KY2Ti2O5S2 [P4/mmm] / r2SCAN / bulk modulus divided by modulus of rigidity 2.62 / P-wave velocity VP 5.69 km/s / speed of sound (transverse waves) 2.86 km/s / average speed of sound 3.21 km/s / characteristic Debye temperature Θ 371 K / κL,min 0.96 W m-1 K-1
Tm2Os3Ga10 [P4/mbm] / r2SCAN (remark: metallic, and in good metals electrons carry most of the heat) / bulk modulus divided by modulus of rigidity 1.64 / P-wave velocity VP 4.90 km/s / speed of sound (transverse waves) 2.84 km/s / average speed of sound 3.15 km/s / characteristic Debye temperature Θ 370 K / κL,min 0.91 W m-1 K-1
Nb5Mo4Rh [P4/mmm] / r2SCAN (remark: metallic, and in good metals electrons carry most of the heat) / bulk modulus divided by modulus of rigidity 3.00 / P-wave velocity VP 5.85 km/s / speed of sound (transverse waves) 2.81 km/s / average speed of sound 3.16 km/s / characteristic Debye temperature Θ 369 K / κL,min 0.98 W m-1 K-1
Pd2ZnIn4 [R-3m] / r2SCAN (remark: metallic, and in good metals electrons carry most of the heat) / bulk modulus divided by modulus of rigidity 4.35 / P-wave velocity VP 3.43 km/s / speed of sound (transverse waves) 1.44 km/s / average speed of sound 1.63 km/s / characteristic Debye temperature Θ 175 K / κL,min 0.46 W m-1 K-1
Ag4As [I4/m] / r2SCAN (remark: metallic, and in good metals electrons carry most of the heat) / bulk modulus divided by modulus of rigidity 4.89 / P-wave velocity VP 3.61 km/s / speed of sound (transverse waves) 1.45 km/s / average speed of sound 1.64 km/s / characteristic Debye temperature Θ 187 K / κL,min 0.53 W m-1 K-1
InBi2 [P6/mmm] / r2SCAN+rVV10 (remark: metallic, and in good metals electrons carry most of the heat) / bulk modulus divided by modulus of rigidity 6.30 / P-wave velocity VP 2.46 km/s / speed of sound (transverse waves) 0.89 km/s / average speed of sound 1.01 km/s / characteristic Debye temperature Θ 96 K / κL,min 0.24 W m-1 K-1
Sc4IrCu2Al [R-3m] / r2SCAN (remark: metallic, and in good metals electrons carry most of the heat) / bulk modulus divided by modulus of rigidity 2.23 / P-wave velocity VP 5.21 km/s / speed of sound (transverse waves) 2.76 km/s / average speed of sound 3.08 km/s / characteristic Debye temperature Θ 353 K / κL,min 0.88 W m-1 K-1
Zr3Mn7Fe2 [R-3m] / r2SCAN (remark: metallic, and in good metals electrons carry most of the heat) / bulk modulus divided by modulus of rigidity 1.27 / P-wave velocity VP 5.13 km/s / speed of sound (transverse waves) 3.18 km/s / average speed of sound 3.51 km/s / characteristic Debye temperature Θ 420 K / κL,min 1.0 W m-1 K-1
La2Ag3Zn [Pmm2] / r2SCAN (remark: metallic, and in good metals electrons carry most of the heat) / bulk modulus divided by modulus of rigidity 3.08 / P-wave velocity VP 3.33 km/s / speed of sound (transverse waves) 1.59 km/s / average speed of sound 1.78 km/s / characteristic Debye temperature Θ 184 K / κL,min 0.43 W m-1 K-1
La2Rh3ZnSi4 [P-4m2] / r2SCAN (remark: metallic, and in good metals electrons carry most of the heat) / bulk modulus divided by modulus of rigidity 3.08 / P-wave velocity VP 5.22 km/s / speed of sound (transverse waves) 2.49 km/s / average speed of sound 2.80 km/s / characteristic Debye temperature Θ 319 K / κL,min 0.83 W m-1 K-1
CaBe(PO4)F [P21/c] / r2SCAN / bulk modulus divided by modulus of rigidity 1.70 / P-wave velocity VP 7.46 km/s / speed of sound (transverse waves) 4.28 km/s / average speed of sound 4.75 km/s / characteristic Debye temperature Θ 635 K / κL,min 1.8 W m-1 K-1
V3Ni4As4 [Pm] / r2SCAN (remark: metallic, and in good metals electrons carry most of the heat) / bulk modulus divided by modulus of rigidity 1.92 / P-wave velocity VP 5.62 km/s / speed of sound (transverse waves) 3.12 km/s / average speed of sound 3.47 km/s / characteristic Debye temperature Θ 429 K / κL,min 1.1 W m-1 K-1
IrIn2Ga [I41/amd] / r2SCAN / bulk modulus divided by modulus of rigidity 2.53 / P-wave velocity VP 4.01 km/s / speed of sound (transverse waves) 2.04 km/s / average speed of sound 2.28 km/s / characteristic Debye temperature Θ 219 K / κL,min 0.47 W m-1 K-1
CuC10N2H6I4Br2 [P-1] / r2SCAN+rVV10 / bulk modulus divided by modulus of rigidity 2.22 / P-wave velocity VP 2.43 km/s / speed of sound (transverse waves) 1.29 km/s / average speed of sound 1.44 km/s / characteristic Debye temperature Θ 165 K / κL,min 0.41 W m-1 K-1
SrAuSn [Pnma] / r2SCAN (remark: metallic, and in good metals electrons carry most of the heat) / bulk modulus divided by modulus of rigidity 1.76 / P-wave velocity VP 3.41 km/s / speed of sound (transverse waves) 1.94 km/s / average speed of sound 2.15 km/s / characteristic Debye temperature Θ 215 K / κL,min 0.46 W m-1 K-1
CaAu [Pnma] / r2SCAN (remark: metallic, and in good metals electrons carry most of the heat) / bulk modulus divided by modulus of rigidity 2.46 / P-wave velocity VP 3.26 km/s / speed of sound (transverse waves) 1.67 km/s / average speed of sound 1.87 km/s / characteristic Debye temperature Θ 190 K / κL,min 0.43 W m-1 K-1